MACE-MPA-0 (machine-learned potential) predicts that tetragonal Zn5Cu4 (space group I4/mmm, #139) has a cell volume V of 236.6 Å³ and a number of atoms in the cell of 18.